TlNbO4 (space group P2/c)
functional: r²SCAN
magnetic moment per formula unit: 0.00 μB

RuSb2O6 (space group P4_2/mnm)
functional: r²SCAN
remark: the magnetic order is undecided
magnetic moment per formula unit: 0.20 μB

Y2MnIr5B2 (space group P4/mbm)
functional: r²SCAN
magnetic moment per formula unit: 0.00 μB

LiFeP2O7 (space group P2_1)
functional: GGA-PBE
remark: not the ground state
magnetic moment per formula unit: 5.00 μB

HfBiH (space group P4/nmm)
functional: rev-vdW-DF2
magnetic moment per formula unit: 0.00 μB

InGa15As16 (space group P3m1)
functional: r²SCAN
magnetic moment per formula unit: 0.00 μB

Fe3Ni2 (space group P-3m1)
functional: GGA-PBEsol
remark: another spin order may be lower
magnetic moment per formula unit: 9.59 μB

PrNi5 (space group P6/mmm)
functional: optB88-vdW
remark: 4f moments left out
magnetic moment per formula unit: 1.40 μB

Ni3Ag (space group Pm-3m)
functional: TPSS
remark: another spin order may be lower
magnetic moment per formula unit: 1.54 μB

YFeCoH6 (space group R3m)
functional: r²SCAN
magnetic moment per formula unit: 0.00 μB

Sc15In16SbO48 (space group R3)
functional: r2SCANh
magnetic moment per formula unit: 0.00 μB

ScCrMn (space group Amm2)
functional: r²SCAN
magnetic moment per formula unit: 0.00 μB

L21 ScAu2In
functional: r2SCAN+rVV10
magnetic moment per formula unit: 0.00 μB

Ag5Bi2O6 (space group P-31m)
functional: r²SCAN
magnetic moment per formula unit: 0.45 μB

K3CuO2 (space group Ibam)
functional: r2SCAN+U
magnetic moment per formula unit: 0.00 μB

Na2Cu2ZrS4 (space group C2/m)
functional: HSE
magnetic moment per formula unit: 0.00 μB

NiFeV4O12 (space group C2)
functional: r2SCAN+U
remark: the magnetic order is undecided
magnetic moment per formula unit: 6.00 μB

NbFeCoSi (space group F-43m)
functional: r2SCAN+rVV10
remark: another spin order may be lower
magnetic moment per formula unit: 2.00 μB

YMn2GeC (space group Cmcm)
functional: r²SCAN
magnetic moment per formula unit: 0.00 μB

BaCdZnAs2 (space group Cmme)
functional: r2SCAN+rVV10
magnetic moment per formula unit: 0.00 μB

Mg3Ti2O7 (space group Cmc2_1)
functional: HSE
magnetic moment per formula unit: 0.00 μB

SrAl2O4 (space group C2)
functional: r²SCAN
magnetic moment per formula unit: 0.00 μB

YCo2Ga2 (space group I4/mmm)
functional: r²SCAN
magnetic moment per formula unit: 0.00 μB

VMo3S7Se (space group P3m1)
functional: DFT-LDA
magnetic moment per formula unit: 0.37 μB

CoZr32Te31 (space group Cm)
functional: r²SCAN
remark: the magnetic order is undecided
magnetic moment per formula unit: 0.45 μB

Mn2CoPd (space group P4/mmm)
functional: DFT-LDA
magnetic moment per formula unit: 8.30 μB

Ru2TiSi (space group Fm-3m)
functional: r2SCANh
magnetic moment per formula unit: 0.00 μB

CrAu4 (space group I4/m)
functional: GGA-PBEsol
remark: doubtful; other calculations of this phase find no net moment
magnetic moment per formula unit: 3.64 μB

As3NS3 (space group R3m)
functional: r2SCAN+D4
magnetic moment per formula unit: 0.00 μB

MgVB3O7 (space group Cmme)
functional: r²SCAN
magnetic moment per formula unit: 0.00 μB

WCoCu4 (space group F-43m)
functional: r²SCAN
remark: another spin order may be lower
magnetic moment per formula unit: 1.14 μB

LiAlO2 (space group P41212)
functional: HSE
magnetic moment per formula unit: 0.00 μB